crystal	space group	case	theory	remark	result
Sr4ON2	P2/m	(10-1) surface	r2SCAN	-	work function 1.99 eV
AgScCr$_2$O$_8$·2H$_2$O	P-1, no. 2	-	r2SCAN	-	bulk over shear modulus 2.64; longitudinal sound speed 4.75 km/s; transverse sound speed 2.38 km/s; mean sound speed 2.67 km/s; Debye temperature 356 K; minimum lattice thermal conductivity 1.1 W/(m K)
Cs$_2$GeF$_2$Cl$_4$	I4/mmm, no. 139	substitutional Ga impurity at the Ge site (GaGe), on 1 of 4 sublattice sites	WC	doubtful: it includes the strain energy of another functional's geometry	substitution energy 1.14 eV
Nb-Zn-Ga compound NbZnGa$_2$	P4/mmm, no. 123	-	r2SCAN	-	interband ε2 (3 eV) 14; interband ε2 (5 eV) 17
Lu(TeO3)F	P21/m	-	r2SCAN	-	nearest neighbours (Te–O) 1.84 Å; nearest neighbours (Lu–F) 2.15 Å
LiTiSi$_2$O$_6$ clinopyroxene	C2/c, no. 15	-	r²SCAN+U	-	effective density of valence states at 300 K 9.2e+20 per cm³; distance to the next valence band of its spin 0.02 eV; distance to the valence top of the other spin 2.98 eV
potassium sodium manganese hydride KNaMnH$_6$	F-43m, no. 216	-	HSE06+BSE	-	binding energy of the lowest direct exciton 2.878 eV; energy of the lowest bright exciton 1.790 eV
Zr3TiBi2As2	P3m1	on the lattice of Zr3TiBi2P2	r2SCAN	-	lowest optical phonon at the zone centre (negative if imaginary) 75.24 cm⁻¹